First-principles data

Formula & Space group & Method & Result \\
\hline
InAl4P3As2 & I-4m2 & r2SCAN meta-GGA & unit cell volume 448.3 Å³; number of formula units Z 2 \\
Al3GaS3Se3 & R3 & SevenNet-l3i5 (machine-learned potential) & unit cell volume (hexagonal axes) 587.6 Å³; number of atoms in the cell 30 \\
tetragonal GeSi4C5 & I-4 & GFN1-xTB (tight binding) & unit cell volume 229.2 Å³; number of formula units Z 2; volume per atom 11.46 Å³ \\
cubic Cu6BiPS8 & F-43m & PET-OMat-S (machine-learned potential) & unit cell volume (Z = 4) 1226 Å³; volume per atom 19.15 Å³ \\
tetragonal zinc tetracyanoplatinate & P-42m & r2SCAN meta-GGA & unit cell volume 160.8 Å³; number of atoms in the cell 10; volume per atom 16.08 Å³ \\
cubic niobium metal & Im-3m & MACE-MPA-0 (machine-learned potential) & unit cell volume (2 atoms) 36.50 Å³ \\
rock salt cesium chloride & Fm-3m & r2SCAN meta-GGA & unit cell volume 343.4 Å³; number of atoms in the cell 8 \\
chalcopyrite CdSnSb2 & - & optB88-vdW & unit cell volume (16 atoms) 589.8 Å³ \\
orthorhombic Pt3GeBi2 & Cmcm & r2SCAN meta-GGA & unit cell volume 499.2 Å³; number of formula units Z 4; volume per atom 20.80 Å³ \\
VCrNi2 & I-4m2 & r2SCAN meta-GGA & unit cell volume (8 atoms) 94.32 Å³; volume per atom 11.79 Å³ \\
orthorhombic SrIrIn2 & Cmcm & r2SCAN meta-GGA & unit cell volume 388.3 Å³; number of formula units Z 4; volume per atom 24.27 Å³ \\
hexagonal YPd2In & P63/mmc & r2SCAN meta-GGA & unit cell volume (8 atoms) 161.6 Å³ \\
YScTaNbO8 & P2 & DFT (PBE) & unit cell volume 149.6 Å³; number of formula units Z 1 \\
triclinic Ba3Hf3As2P4 & P-1 & r2SCAN meta-GGA & unit cell volume (12 atoms) 302.9 Å³ \\
tetragonal BaPt2P & I41/amd & DFT-LDA & unit cell volume 403.3 Å³; number of atoms in the cell 16 \\
cubic AgCNi3 & Pm-3m & revPBE & unit cell volume 58.06 Å³; number of atoms in the cell 5 \\
monoclinic ordered GeS0.2Se0.4Te0.4 & Cm & PET-OMat-S (machine-learned potential) & unit cell volume (20 atoms) 505.6 Å³ \\
monoclinic Hf3Si5Ge & C2 & PET-MAD-S 1.6 (machine-learned potential) & unit cell volume (18 atoms) 293.5 Å³; volume per atom 16.30 Å³ \\
monoclinic Au2In & C2/m & DFT (PBEsol) & unit cell volume 224.9 Å³; number of formula units Z 4 \\
orthorhombic Ti2VCN2 & Imm2 & r2SCAN meta-GGA & unit cell volume (Z = 2) 112.4 Å³ \\
tetragonal K5Ca2P3 & I4/mmm & MACE-MPA-0+D3(BJ) (machine-learned potential) & unit cell volume 582.5 Å³; number of formula units Z 2 \\
HoTiTaO6 & P21/c & r2SCAN meta-GGA & unit cell volume 418.3 Å³; number of atoms in the cell 36 \\
tetragonal Sr2ZrNbO6 & P4/mmm & DFT (PBE) & unit cell volume (Z = 1) 139.6 Å³ \\
monoclinic ordered GeCd0.5Zn0.5O2 & Cm & DFT (PBE) & unit cell volume (16 atoms) 254.1 Å³; volume per atom 15.88 Å³ \\